| formula | symmetry | case | theory | n_BSE(589 nm) |
|---|---|---|---|---|
| BeCdSe2 | P-4m2 | on the lattice of BeZnSe2 | HSE06+BSE | 2.779 |
| zinc-blende BeS | F-43m | -1.5% biaxial strain in the (111) plane | G0W0+BSE | 2.426 |
| monoclinic Ga2O4Sr | P2_1/m | on the lattice of SrIn2O4 | HSE06+BSE | 2.109 |
| rhombohedral GeO6Y2Zn | R-3 | - | G0W0+BSE | 2.037 |
| tetragonal AlBN2 | P-4m2 | - | HSE06+BSE | 2.279 |
| orthorhombic AlB2GaN4 | Amm2 | -0.8% biaxial strain in the (001) plane | HSE06+BSE | 2.289 |
| hexagonal FHLa2S2 | P-6m2 | - | HSE06+BSE | 2.667 |